r²SCAN run on RbKZnH4 [Cmcm] finished: m*_DOS (electrons) = 0.72 m0, effective density of states in the conduction band at 300 K = 1.5e+19 cm^-3, E_CB2 − E_CB1 = 0.60 eV, effective hole mass = 1.1 m0, density-of-states mass m_d* for holes = 1.3 m0, N_v at 300 K = 3.7e+19 cm^-3
r²SCAN run on calcium neodymium bismuth oxide (Ca2NdBiO6) [R3, rhombohedral] finished: m*_DOS (electrons) = 0.77 m0, effective density of states in the conduction band at 300 K = 1.7e+19 cm^-3, E_CB2 − E_CB1 = 3.15 eV, effective hole mass = 7.0 m0, density-of-states mass m_d* for holes = 18 m0, N_v at 300 K = 1.9e+21 cm^-3
r²SCAN+rVV10 run on K2MgHfSe4 [P2/m] finished: m*_DOS (electrons) = 1.4 m0, effective density of states in the conduction band at 300 K = 4.1e+19 cm^-3, E_CB2 − E_CB1 = 1.24 eV, effective hole mass = 0.88 m0, density-of-states mass m_d* for holes = 2.0 m0, N_v at 300 K = 6.9e+19 cm^-3
r²SCAN+rVV10 run on Rb4O4Cl [P2/m, monoclinic] finished: m*_DOS (electrons) = 25 m0, effective density of states in the conduction band at 300 K = 3.1e+21 cm^-3, gap to the next-higher conduction band in the same spin channel = 0.85 eV, effective hole mass = 12 m0, density-of-states mass m_d* for holes = 9.6 m0, N_v at 300 K = 7.4e+20 cm^-3
r²SCAN+rVV10 run on Ag2PoI4 [I4/m, tetragonal] finished: m*_DOS (electrons) = 2.7 m0, effective density of states in the conduction band at 300 K = 1.1e+20 cm^-3, E_CB2 − E_CB1 = 0.06 eV, effective hole mass = 2.6 m0, density-of-states mass m_d* for holes = 4.3 m0, N_v at 300 K = 2.3e+20 cm^-3
r²SCAN+rVV10 run on rubidium zinc oxide (RbZnO) [Immm, orthorhombic] finished: m*_DOS (electrons) = 5.2 m0, effective density of states in the conduction band at 300 K = 3e+20 cm^-3, E_CB2 − E_CB1 = 2.01 eV, effective hole mass = 1.0 m0, density-of-states mass m_d* for holes = 3.4 m0, N_v at 300 K = 1.6e+20 cm^-3
r²SCAN+U run on chromium vanadium tungsten oxide (CrVW2O8) [Cmmm, orthorhombic] finished: m*_DOS (electrons) = 1.4 m0, effective density of states in the conduction band at 300 K = 4.4e+19 cm^-3, gap to the next-higher conduction band in the same spin channel = 0.60 eV, separation between E_c↑ and E_c↓ = 1.05 eV, effective hole mass = 1.5 m0, density-of-states mass m_d* for holes = 1.1 m0
r²SCAN run on V-Co-Cu-Ga compound VCoCuGa [F-43m, cubic] finished: m*_DOS (electrons) = 3.7 m0, effective density of states in the conduction band at 300 K = 1.8e+20 cm^-3, gap to the next-higher conduction band in the same spin channel = 0.23 eV, effective hole mass = 2.4 m0, density-of-states mass m_d* for holes = 5.4 m0, N_v at 300 K = 3.1e+20 cm^-3
r²SCAN run on rubidium sodium gold oxide (RbNa2AuO2) [Pnnm, orthorhombic] finished: m*_DOS (electrons) = 2.1 m0, effective density of states in the conduction band at 300 K = 7.4e+19 cm^-3, E_CB2 − E_CB1 = 0.00 eV, effective hole mass = 14 m0, density-of-states mass m_d* for holes = 23 m0, N_v at 300 K = 2.8e+21 cm^-3
r²SCAN+rVV10 run on cesium rubidium copper selenide (CsRbCu2Se2) [P2_1/m, monoclinic] finished: m*_DOS (electrons) = 0.59 m0, effective density of states in the conduction band at 300 K = 1.2e+19 cm^-3, E_CB2 − E_CB1 = 0.10 eV, effective hole mass = 0.67 m0, density-of-states mass m_d* for holes = 2.8 m0, N_v at 300 K = 1.2e+20 cm^-3
r²SCAN+U run on aluminum chromium tantalum oxide (AlCrTaO6) [P4_2nm, tetragonal] finished: m*_DOS (electrons) = 7.0 m0, effective density of states in the conduction band at 300 K = 4.7e+20 cm^-3, gap to the next-higher conduction band in the same spin channel = 0.00 eV, separation between E_c↑ and E_c↓ = 1.77 eV, effective hole mass = 2.1 m0, density-of-states mass m_d* for holes = 1.7 m0
r²SCAN+rVV10 run on Bi2Te2BrCl [P3m1] finished: m*_DOS (electrons) = 0.28 m0, effective density of states in the conduction band at 300 K = 3.8e+18 cm^-3, E_CB2 − E_CB1 = 0.23 eV, effective hole mass = 0.90 m0, density-of-states mass m_d* for holes = 1.7 m0, N_v at 300 K = 5.6e+19 cm^-3
r²SCAN run on lanthanum titanium oxide (La4Ti3O12) [R-3, rhombohedral] finished: m*_DOS (electrons) = 7.9 m0, effective density of states in the conduction band at 300 K = 5.5e+20 cm^-3, E_CB2 − E_CB1 = 0.00 eV, effective hole mass = 2.6 m0, density-of-states mass m_d* for holes = 4.5 m0, N_v at 300 K = 2.4e+20 cm^-3
r²SCAN run on NaLaTe2O8 [I-4] finished: m*_DOS (electrons) = 0.53 m0, effective density of states in the conduction band at 300 K = 9.6e+18 cm^-3, E_CB2 − E_CB1 = 1.59 eV, effective hole mass = 13 m0, density-of-states mass m_d* for holes = 26 m0, N_v at 300 K = 3.4e+21 cm^-3
r²SCAN+rVV10 run on cesium potassium silver antimonide (Cs3K2AgSb2) [R-3m, rhombohedral] finished: m*_DOS (electrons) = 0.22 m0, effective density of states in the conduction band at 300 K = 2.7e+18 cm^-3, E_CB2 − E_CB1 = 0.46 eV, effective hole mass = 1.6 m0, density-of-states mass m_d* for holes = 5.8 m0, N_v at 300 K = 3.5e+20 cm^-3
r²SCAN run on CaPd3Ti4O12 [Im-3] finished: m*_DOS (electrons) = 3.5 m0, effective density of states in the conduction band at 300 K = 1.6e+20 cm^-3, E_CB2 − E_CB1 = 0.00 eV, effective hole mass = 5.8 m0, density-of-states mass m_d* for holes = 8.8 m0, N_v at 300 K = 6.6e+20 cm^-3
r²SCAN run on cerium actinium uranium sulfide (Ce2AcUS8) [Pmmm, orthorhombic] finished: m*_DOS (electrons) = 10 m0, effective density of states in the conduction band at 300 K = 8e+20 cm^-3, gap to the next-higher conduction band in the same spin channel = 0.00 eV, effective hole mass = 1.7 m0, density-of-states mass m_d* for holes = 1.4 m0, N_v at 300 K = 4.2e+19 cm^-3
r²SCAN+rVV10 run on C7H5BF2O3 [P2_1/c, monoclinic] finished: m*_DOS (electrons) = 8.8 m0, effective density of states in the conduction band at 300 K = 6.5e+20 cm^-3, E_CB2 − E_CB1 = 0.00 eV, effective hole mass = 3.4 m0, density-of-states mass m_d* for holes = 3.9 m0, N_v at 300 K = 2e+20 cm^-3
r²SCAN+U+rVV10 run on FeCO7S [P-1, triclinic] finished: m*_DOS (electrons) = 26 m0, effective density of states in the conduction band at 300 K = 3.3e+21 cm^-3, gap to the next-higher conduction band in the same spin channel = 0.00 eV, effective hole mass = 22 m0, in-plane hole effective mass = 20 m0, density-of-states mass m_d* for holes = 13 m0
r²SCAN+rVV10 run on rubidium lithium actinium bromide (RbLi2AcBr6) [R-3, rhombohedral] finished: m*_DOS (electrons) = 0.45 m0, effective density of states in the conduction band at 300 K = 7.5e+18 cm^-3, E_CB2 − E_CB1 = 0.60 eV, effective hole mass = 4.9 m0, density-of-states mass m_d* for holes = 8.9 m0, N_v at 300 K = 6.7e+20 cm^-3
r²SCAN run on calcium rhenium fluoride (CaReF6) [R-3, rhombohedral] finished: m*_DOS (electrons) = 46 m0, effective density of states in the conduction band at 300 K = 7.9e+21 cm^-3, gap to the next-higher conduction band in the same spin channel = 0.00 eV, density-of-states mass m_d* for holes = 36 m0, N_v at 300 K = 5.4e+21 cm^-3, energy separation to the next valence band of the same spin = 0.00 eV
r²SCAN+rVV10 run on WOTe7Cl5 [Pcca, orthorhombic] finished: m*_DOS (electrons) = 3.3 m0, effective density of states in the conduction band at 300 K = 1.5e+20 cm^-3, gap to the next-higher conduction band in the same spin channel = 0.08 eV, effective hole mass = 12 m0, density-of-states mass m_d* for holes = 6.5 m0, N_v at 300 K = 4.1e+20 cm^-3
r²SCAN+U+rVV10 run on rubidium bismuth manganese chloride (RbBiMnCl6) [P-31c, trigonal] finished: m*_DOS (electrons) = 1.1 m0, effective density of states in the conduction band at 300 K = 3e+19 cm^-3, gap to the next-higher conduction band in the same spin channel = 0.00 eV, separation between E_c↑ and E_c↓ = 0.07 eV, effective hole mass = 19 m0, density-of-states mass m_d* for holes = 11 m0
r²SCAN+U+rVV10 run on MoK2Br4Cl2 [C2/m, monoclinic] finished: m*_DOS (electrons) = 3.9 m0, effective density of states in the conduction band at 300 K = 2e+20 cm^-3, gap to the next-higher conduction band in the same spin channel = 1.28 eV, effective hole mass = 2.8 m0, density-of-states mass m_d* for holes = 2.6 m0, N_v at 300 K = 1e+20 cm^-3